Calculated properties

Crystal, Symmetry, Method, N_v at room temperature [per cm³], E(VB) − E(VB−1) in the spin channel of the valence-band maximum [eV], Depth of the opposite-spin valence-band top below the VBM [eV]
Mn3Fe2O8, Pmn21, r2SCAN+U, 2e+20, 0.00, 1.50